Mg4CN4 (#62) by DFT (r2SCAN) → E_form -0.8 eV per atom
MgFeSnO4 (magnesium iron tin oxide) (#74) by r²SCAN+U → electron effective mass along the b axis 0.34 m₀, me* along c 0.36 m₀, effective electron mass in the a direction 0.39 m₀